Simulation summary

## Fe5Ge3 in C2/c
DFT-r2SCAN results
ΔE_hull: 60 meV/atom
cohesion energy: 4.37 eV/atom
total density of states (TDOS) at EF: 0.50 per eV per atom
bare Sommerfeld coefficient: 9.36 mJ/(mol K²)
volumetric mass density: 7.90 g/cm^3

## copper iron sulfide (CuFeS₄) in P2/m, monoclinic
DFT-r2SCAN results
ΔE_hull: 60 meV/atom
cohesion energy: 3.70 eV/atom
total density of states (TDOS) at EF: 0.38 per eV per atom
bare Sommerfeld coefficient: 5.34 mJ/(mol K²)
volumetric mass density: 4.60 g/cm^3

## Fe-Os-Ru-Al compound FeOs₂RuAl₈ in Pm, monoclinic
PBEsol+DMFT results
Sommerfeld coefficient: 19.91 mJ/(mol K²)

## yttrium silver silicide (Y₃Ag₂Si₃) in Cmcm, orthorhombic
DFT-r2SCAN results
ΔE_hull: 43 meV/atom
cohesion energy: 4.68 eV/atom
total density of states (TDOS) at EF: 0.23 per eV per atom
bare Sommerfeld coefficient: 4.32 mJ/(mol K²)
volumetric mass density: 5.74 g/cm^3

## amorphous Hf62Sr38 oxynitride with 20% N
r2SCAN+rVV10 results
remark: a learned potential made the glass
phonon contribution to the entropy at 300 K: 2.80 k_B per atom
zero point energy EZP: 60.2 meV/atom

## Co₄₄Fe₃₃B₂₃ metallic glass
DFT-r2SCAN results
remark: a learned potential made the glass
phonon contribution to the entropy at 300 K: 2.92 k_B per atom
zero point energy EZP: 50.5 meV/atom

## L12 NbRu₃
DFT-r2SCAN results
ΔE_hull: 46 meV/atom
cohesion energy: 6.48 eV/atom
total density of states (TDOS) at EF: 1.03 per eV per atom
bare Sommerfeld coefficient: 9.68 mJ/(mol K²)
volumetric mass density: 11.33 g/cm^3

## Ba2LaIr in R3m
DFT-r2SCAN results
ΔE_hull: 81 meV/atom
cohesion energy: 4.12 eV/atom
total density of states (TDOS) at EF: 0.58 per eV per atom
bare Sommerfeld coefficient: 5.48 mJ/(mol K²)
volumetric mass density: 5.58 g/cm^3
ΔEf with SOC: -0.304 eV/atom

## Pt₂O₂(SeO₃) in Cmcm, orthorhombic
PET-MAD, harmonic, at constant volume, on a structure that the potential relaxed and DFT didn't results
harmonic heat capacity at 298 K by a learned potential: 148.8 J/(mol K)

## Ba-Cu-Al compound BaCu₂Al₂ in I4/mmm, tetragonal
DFT-r2SCAN results
ΔE_hull: 111 meV/atom
cohesion energy: 3.58 eV/atom
total density of states (TDOS) at EF: 0.49 per eV per atom
bare Sommerfeld coefficient: 5.80 mJ/(mol K²)
volumetric mass density: 4.89 g/cm^3

## La₆Sb₃As₂Se in C2/m, monoclinic
r2SCAN+rVV10 results
ΔE_hull: 19 meV/atom
cohesion energy: 5.31 eV/atom
total density of states (TDOS) at EF: 0.22 per eV per atom
bare Sommerfeld coefficient: 6.4 mJ/(mol K²)
volumetric mass density: 6.21 g/cm^3
ΔEf with SOC: -1.763 eV/atom

## InGaSeS in P-3m1
r2SCAN+rVV10 results
entropy of lattice vibrations at 50 K: 21.2 J/(mol K)
entropy of lattice vibrations at 100 K: 53.6 J/(mol K)
entropy of lattice vibrations at 200 K: 105.2 J/(mol K)
entropy of lattice vibrations at 298 K: 141.2 J/(mol K)
entropy of lattice vibrations at 600 K: 208.4 J/(mol K)
entropy of lattice vibrations at 1000 K: 258.8 J/(mol K)